First-principles data

compound, space group, case, theory, remark, result
zinc-blende CdSe, F-43m, holes, r2SCAN + spin-orbit coupling, "The undoped crystal's own electrons and holes change the coefficient by 10 μV/K or more up to 10¹⁸ per cm³ at 900 K, and the second set's often at heavier doping and lower temperature too. Those values hang on the gap, and on giving electrons and holes the same relaxation time. r2SCAN usually makes a gap too narrow. HSE06 gives these bands a gap of 1.39 eV", 300 K Seebeck coefficient when doped to 1e+18 carriers per cubic centimeter 508 μV K⁻¹; 300 K Seebeck coefficient when doped to 1e+19 carriers per cubic centimeter 312 μV K⁻¹; 300 K Seebeck coefficient when doped to 1e+20 carriers per cubic centimeter 138 μV K⁻¹; 300 K Seebeck coefficient when doped to 1e+21 carriers per cubic centimeter 49 μV K⁻¹
Mo-Zn compound MoZn7, "Fm-3m, No. 225", free holes, HSE06 + spin-orbit coupling, -, 300 K Seebeck coefficient when doped to 1e+18 carriers per cubic centimeter 2 μV K⁻¹; 300 K Seebeck coefficient when doped to 1e+19 carriers per cubic centimeter 2 μV K⁻¹; 300 K Seebeck coefficient when doped to 1e+20 carriers per cubic centimeter 2 μV K⁻¹; 300 K Seebeck coefficient when doped to 1e+21 carriers per cubic centimeter 2 μV K⁻¹
AuCdSb (gold cadmium antimonide), "F-43m, No. 216", free holes, HSE06 + spin-orbit coupling, -, 300 K Seebeck coefficient when doped to 1e+18 carriers per cubic centimeter 4 μV K⁻¹; 300 K Seebeck coefficient when doped to 1e+19 carriers per cubic centimeter 4 μV K⁻¹; 300 K Seebeck coefficient when doped to 1e+20 carriers per cubic centimeter 4 μV K⁻¹; 300 K Seebeck coefficient when doped to 1e+21 carriers per cubic centimeter 3 μV K⁻¹
ZnBeO2 (zinc beryllium oxide), "I-42d, No. 122", free holes, r2SCAN + spin-orbit coupling, -, 300 K Seebeck coefficient when doped to 1e+18 carriers per cubic centimeter 639 μV K⁻¹; 300 K Seebeck coefficient when doped to 1e+19 carriers per cubic centimeter 443 μV K⁻¹; 300 K Seebeck coefficient when doped to 1e+20 carriers per cubic centimeter 266 μV K⁻¹; 300 K Seebeck coefficient when doped to 1e+21 carriers per cubic centimeter 141 μV K⁻¹
1T-platinum(IV) sulfide, -, free holes, r2SCAN + spin-orbit coupling, "The undoped crystal's own electrons and holes change the coefficient by 10 μV/K or more up to 10¹⁸ per cm³ at 600 K and up to 10¹⁹ at 900 K, and the second set's often at heavier doping and lower temperature too. Those values, of which some even have their sign reversed, hang on the gap, and on giving electrons and holes the same relaxation time. r2SCAN usually makes a gap too narrow. HSE06 gives these bands a gap of 1.29 eV", 300 K Seebeck coefficient when doped to 1e+18 carriers per cubic centimeter 641 μV K⁻¹; 300 K Seebeck coefficient when doped to 1e+19 carriers per cubic centimeter 443 μV K⁻¹; 300 K Seebeck coefficient when doped to 1e+20 carriers per cubic centimeter 247 μV K⁻¹; 300 K Seebeck coefficient when doped to 1e+21 carriers per cubic centimeter 73 μV K⁻¹
CH4LiO3P, "P21/c, No. 14", free carriers (electrons), HSE06 + spin-orbit coupling, -, 300 K Seebeck coefficient when doped to 1e+18 carriers per cubic centimeter -433 μV K⁻¹; 300 K Seebeck coefficient when doped to 1e+19 carriers per cubic centimeter -240 μV K⁻¹; 300 K Seebeck coefficient when doped to 1e+20 carriers per cubic centimeter -83 μV K⁻¹; 300 K Seebeck coefficient when doped to 1e+21 carriers per cubic centimeter -14 μV K⁻¹
Bi2Ge2Te5, "R3m, No. 160", free carriers (electrons), r2SCAN + spin-orbit coupling, "The undoped crystal's own electrons and holes change the coefficient by 10 μV/K or more up to 10²⁰ per cm³ at 300 K, up to 10²⁰ at 600 K and up to 10²¹ at 900 K, and the second set's often at heavier doping and lower temperature too. Those values, of which some even have their sign reversed, hang on the overlap, and on giving electrons and holes the same relaxation time. r2SCAN can close a real gap. HSE06 gives these bands no gap", 300 K Seebeck coefficient when doped to 1e+18 carriers per cubic centimeter 44 μV K⁻¹; 300 K Seebeck coefficient when doped to 1e+19 carriers per cubic centimeter 33 μV K⁻¹; 300 K Seebeck coefficient when doped to 1e+20 carriers per cubic centimeter -82 μV K⁻¹; 300 K Seebeck coefficient when doped to 1e+21 carriers per cubic centimeter -53 μV K⁻¹
molybdenum sulfide selenide, "P-6m2, No. 187", free carriers (electrons), HSE06 + spin-orbit coupling, -, 300 K Seebeck coefficient when doped to 1e+18 carriers per cubic centimeter -521 μV K⁻¹; 300 K Seebeck coefficient when doped to 1e+19 carriers per cubic centimeter -323 μV K⁻¹; 300 K Seebeck coefficient when doped to 1e+20 carriers per cubic centimeter -131 μV K⁻¹; 300 K Seebeck coefficient when doped to 1e+21 carriers per cubic centimeter -18 μV K⁻¹
Mg2ZnWN4 (magnesium zinc tungsten nitride), "I-42m, No. 121", free carriers (electrons), HSE06 + spin-orbit coupling, -, 300 K Seebeck coefficient when doped to 1e+18 carriers per cubic centimeter -472 μV K⁻¹; 300 K Seebeck coefficient when doped to 1e+19 carriers per cubic centimeter -275 μV K⁻¹; 300 K Seebeck coefficient when doped to 1e+20 carriers per cubic centimeter -103 μV K⁻¹; 300 K Seebeck coefficient when doped to 1e+21 carriers per cubic centimeter -23 μV K⁻¹
BaAl4Sb2O12, "I4/m, No. 87", free carriers (electrons), HSE06 + spin-orbit coupling, -, 300 K Seebeck coefficient when doped to 1e+18 carriers per cubic centimeter -388 μV K⁻¹; 300 K Seebeck coefficient when doped to 1e+19 carriers per cubic centimeter -199 μV K⁻¹; 300 K Seebeck coefficient when doped to 1e+20 carriers per cubic centimeter -62 μV K⁻¹
Li2CrO4, R-3, holes, HSE06 + spin-orbit coupling, "The holes are so heavy that they may hop rather than move in bands, which the calculation assumes", 300 K Seebeck coefficient when doped to 1e+18 carriers per cubic centimeter 756 μV K⁻¹; 300 K Seebeck coefficient when doped to 1e+19 carriers per cubic centimeter 558 μV K⁻¹; 300 K Seebeck coefficient when doped to 1e+20 carriers per cubic centimeter 360 μV K⁻¹; 300 K Seebeck coefficient when doped to 1e+21 carriers per cubic centimeter 171 μV K⁻¹
YBiMg2O6 (yttrium bismuth magnesium oxide), "R3, No. 146", free carriers (electrons), HSE06 + spin-orbit coupling, -, 300 K Seebeck coefficient when doped to 1e+18 carriers per cubic centimeter -417 μV K⁻¹; 300 K Seebeck coefficient when doped to 1e+19 carriers per cubic centimeter -226 μV K⁻¹; 300 K Seebeck coefficient when doped to 1e+20 carriers per cubic centimeter -77 μV K⁻¹; 300 K Seebeck coefficient when doped to 1e+21 carriers per cubic centimeter -17 μV K⁻¹